Q: What does WC give for LiAgPb2S3 (space group Cm) (on the lattice of NaLiPb2S3)?
A: The electron band mass is 0.38 m0.

Q: What does DFT (r2SCAN) give for Na₆GaAs₃ (space group P-1, #2)?
A: The electron band mass is 0.17 m0.

Task: estimate the DFT (r2SCAN) result for LiNbO3 (space group P21/c).
Answer: electron band mass 7.60 m0

Task: estimate the DFT (r2SCAN) result for La2InAlO6 (space group P21/c).
Answer: electron band mass 0.67 m0

Task: estimate the DFT (r2SCAN) result for Ca₂YTaN₄ (space group P2/m, #10).
Answer: electron band mass 0.30 m0

Q: What does DFT (r2SCAN) give for Na₂Cr₂SbS₆ (space group C2/m, #12)?
A: The electron band mass is 2.00 m0.

Task: estimate the DFT (r2SCAN) result for SrPaNb₂O₈ (space group I-4, #82).
Answer: electron band mass 12.00 m0

Task: estimate the r2SCAN+rVV10 result for C20H6F8N6O6 (space group P-1).
Answer: electron band mass 7.10 m0

Q: What does optB86b-vdW give for NaLiBe₂As₂ (space group P-3m1, #164)?
A: The electron band mass is 0.38 m0.

Task: estimate the DFT (r2SCAN) result for CrVS₃ (space group P2₁/m, #11).
Answer: electron band mass 1.30 m0

Task: estimate the r2SCAN+rVV10+SOC result for MgCd₂Hg₂Se₅ (space group I-4m2, #119).
Answer: electron band mass 0.06 m0

Q: What does DFT (r2SCAN) give for Sr₂H₂Po (space group I4/mmm, #139)?
A: The electron band mass is 0.37 m0.

Task: estimate the SCAN result for La₂SeSHF (space group P3m1, #156) (SL with (m, n) = (1, 1)).
Answer: electron band mass 0.44 m0

Q: What does GLLB-SC give for MgZn₂SSe₂ (space group I-4m2, #119)?
A: The electron band mass is 0.18 m0.

Task: estimate the DFT (LDA) result for InBi₃STe₅ (space group Cm, #8).
Answer: electron band mass 0.16 m0

Q: What does r2SCAN+rVV10 give for HgAlTeBr (space group P3m1, #156)?
A: The electron band mass is 0.34 m0.

Task: estimate the r2SCAN+U result for Gd₃YFe₄O₁₂ (space group Pm, #6).
Answer: electron band mass 4.90 m0

Task: estimate the r2SCAN+rVV10 result for FrKTe5 (space group Cm).
Answer: electron band mass 0.26 m0

Q: What does r2SCAN+rVV10 give for Cs₄GeTe₆ (space group P2₁/c, #14)?
A: The electron band mass is 0.97 m0.

Task: estimate the DFT (r2SCAN) result for CsSrCuF6 (space group Imma).
Answer: electron band mass 4.90 m0

Task: estimate the r2SCAN+rVV10 result for MgAlInPbO₆ (space group R3, #146).
Answer: electron band mass 0.27 m0

Task: estimate the DFT (r2SCAN) result for Mg₂ZnBN₃ (space group P6₃/mmc, #194) (biaxial ε∥ = -2.25%, (0001) plane).
Answer: electron band mass 0.25 m0

Q: What does DFT (r2SCAN) give for Hf2ZrNi4Bi2Sb2 (space group I-42m)?
A: The electron band mass is 0.77 m0.

Task: estimate the DFT (r2SCAN) result for BaLa₂ZnO₅ (space group I4/mcm, #140).
Answer: electron band mass 0.95 m0